Computed values

With HSE06 with spin–orbit coupling, we obtain for monoclinic arsenic telluride a undoped Seebeck coefficient with scattering by density of states (300 K) of -697 μV/K, a undoped Seebeck coefficient with scattering by density of states (600 K) of -354 μV/K and a undoped Seebeck coefficient with scattering by density of states (900 K) of -242 μV/K.
With r2SCAN with spin–orbit coupling, we obtain for Cu2SiO3 (Imm2) (remark: The undoped crystal's own electrons and holes change the coefficient by 10 μV/K or more up to 10¹⁸ per cm³ at 600 K and up to 10¹⁹ at 900 K, and the second set's often at heavier doping and lower temperature too. Those values, of which some even have their sign reversed, hang on the gap, and on giving electrons and holes the same relaxation time. r2SCAN usually makes a gap too narrow. HSE06 gives these bands a gap of 2.34 eV; The holes are so heavy that they may hop rather than move in bands, which the calculation assumes) a undoped Seebeck coefficient with scattering by density of states (600 K) of -765 μV/K and a undoped Seebeck coefficient with scattering by density of states (900 K) of -499 μV/K.